Computed values

Calculations on SnS containing 10^19.3 Na atoms/cm³, grown at 700 °C and anion richness 1 (0 = anion-poor, 1 = anion-rich) with our DFT code (r2SCAN) yield a log10 of the p-type carrier density in 1/cm³ of 20.42, a log10 of the number of compensating elementary charges per cm³ of 15.21, a log10 of the solubility limit in cm⁻³ of 20.73 and a chemical potential excess over saturation of -0.410 eV. With HSE06 defect energies in mass action, we obtain for 4H-SiC grown at T = 1600 °C with anion share 0.7 and doped with Al to 10^18.65 cm^-3 a log10 of the p-type carrier density in 1/cm³ of 17.53, a log10 of the number of compensating elementary charges per cm³ of 13.91 and a chemical potential excess over saturation of -0.531 eV. Calculations on MoS2 containing 10^19 Nb atoms/cm³, grown at 475 °C and anion richness 0.1 (0 = anion-poor, 1 = anion-rich) with VASP (PBEsol with hybrid band edges) yield a log10 of the p-type carrier density in 1/cm³ of 17.83, an acceptor level EA of 0.177 eV and a chemical potential excess over saturation of 0.0414 eV. Calculations on Ga-doped Ge (10^20.5 cm⁻³) grown at 900 °C with VASP (PBEsol with hybrid band edges) yield a log10 of the p-type carrier density in 1/cm³ of 20.50.